Calculated properties

Ru2TiV (P4/mmm) by DFT-r2SCAN → unscreened plasma energy of free electrons 5.11 eV, least unscreened plasma energy over polarisations 5.03 eV, lowest plasmon 10.89 eV, sunlight absorbed by an opaque piece 40 %, daylight through a 10 nm film 9 %, width of hyperbolic range 0.00 eV